Computed values

1. Na₃Sr₂SbO₆ (C2/m, #12): PBE0 unit cell volume 349.0 Å³, number of formula units Z 2
2. YAu2Zn5 (Immm): r2SCAN unit cell volume (Z = 2) 281.3 Å³
3. Cd₃HgS₄ (P4̄3m, #215): PET-OMAD-S (machine-learned potential) unit-cell volume 199.0 Å³, number of formula units Z 1, volume per atom 24.87 Å³
4. Zr₂ReTc (Fm3̄m, #225): r2SCAN+rVV10 cell volume 281.1 Å³, number of formula units Z 4